At the GFN1-xTB (tight binding) level, alpha-Ti shows a cell volume of 36.45 Å³ and a number of atoms in the cell of 2.

According to r²SCAN+rVV10, Pd2P (space group #225) has a cell volume (12 atoms) of 182.3 Å³.

At the r²SCAN+rVV10 level, Pr4OsAg (space group F-43m) shows a cell volume of 2709 Å³ and a number of formula units Z of 16.

According to r2SCAN, Ba2Pd6GeBi (space group #12) has a cell volume (Z = 2) of 471.0 Å³ and a volume per atom of 23.55 Å³.

According to SOGGA, Pb3SnOs4V4Li4 (space group #215) has a cell volume (Z = 1) of 239.4 Å³.

According to r²SCAN+rVV10, Rb2NaZnAs2 (space group Ibam) has a cell volume of 686.4 Å³, a number of atoms in the cell of 24 and a volume per atom of 28.60 Å³.

At the r²SCAN+U+rVV10 level, Mn2CuCl6 (space group #12) shows a cell volume of 372.6 Å³, a number of atoms in the cell of 18 and a volume per atom of 20.70 Å³.

According to r2SCAN, Cu7Ir (space group #225) has a cell volume of 381.0 Å³ and a number of formula units Z of 4.

At the PBE+D3(BJ) level, Mo2WNbS8 (space group #8) shows a cell volume of 416.3 Å³, a number of formula units Z of 2 and a volume per atom of 17.35 Å³.

At the r²SCAN+D3(BJ) level, trigonal Te (space group #152) shows a cell volume (3 atoms) of 101.9 Å³.

At the PBEsol level, Tl2RbCO3F (space group #11) shows a cell volume (Z = 2) of 293.5 Å³.

At the r²SCAN+U level, PdFeF6 (space group #148) shows a cell volume (hexagonal axes) of 302.6 Å³, a number of formula units Z of 3 and a volume per atom of 12.61 Å³.